Compound & Space group & Case & Method & Remark & Result \\
\hline
Fm-3m Pt(100) on Fm-3m LiF(100) & - & - & r²SCAN+rVV10 & - & shortest interatomic distance across the interface 2.78 Å; interface dipole barrier 1.29 eV \\
Cu3AuGe & Cmcm, No. 63 & - & r2SCAN & - & per-atom electron population of the occupied Cu(3d) states 9.8; normalized first moment of the occupied Cu 3d projected density of states about E_F -3.21 eV; per-atom electron population of the occupied Au(5d) states 9.7; normalized first moment of the occupied Au 5d projected density of states about E_F -5.01 eV; per-atom electron population of the occupied Ge(4s) states 1.6; normalized first moment of the occupied Ge 4s projected density of states about E_F -9.15 eV \\
Nb2ZnAl3 & R-3m, No. 166 & - & N12 & - & ΔE_f -0.35 eV/atom \\
InZr2(PO4)3 & R-3c & - & r2SCAN & - & ΔE_f -2.81 eV/atom \\
NiAu3O6 & P3121 & - & r²SCAN+U & - & density ρ 7.41 g/cm^3; decomposition energy (negative if stable) 46 meV atom⁻¹ \\
SrMnInP & P4/nmm & - & PBEsol & - & net magnetization 0.24 μB per atom \\
Ag2ZnSiTe4 & Pmn21, No. 31 & - & r2SCAN & - & cell volume per atom 29.9 A^3/atom \\
In4P2BiSb & P3m1, No. 156 & - & r2SCAN & without LO-TO splitting & highest Γ-point phonon frequency 308 cm^-1 \\
Y3As2Bi & P-3m1, No. 164 & ordered P-3m1 structure with 17% unlike-atom pairs & PBEsol & - & ΔE_f -1.36 eV/atom \\
SrPdAu4In & I-4m2 & - & r2SCAN & - & elastic stiffness C11 131 GPa; elastic stiffness C12 95.9 GPa; elastic stiffness C13 72.9 GPa; elastic stiffness C33 187 GPa; elastic stiffness C44 21.5 GPa; elastic stiffness C66 32.4 GPa \\
PbGeO3 & R-3, No. 148 & - & r2SCAN & - & per-atom electron population of the occupied Ge(4p) states 1.0; DOS-weighted average of E − E_VBM over occupied Ge 4p states -4.51 eV; per-atom electron population of the occupied O(2p) states 5.0; DOS-weighted average of E − E_VBM over occupied O 2p states -2.89 eV \\
CsCoCl3·2H2O & Pcca & - & r²SCAN+U & - & V_zz(Cs) -5.52 ×10²¹ V/m²; EFG asymmetry parameter η at the Cs site 0.29; magnitude of e²qQ/h at the Cs site 0.458 MHz; position of the highest-frequency peak in the cesium NQR spectrum 0.097 MHz; V_zz(Co) 8.44 ×10²¹ V/m²; EFG asymmetry parameter η at the Co site 0.86 \\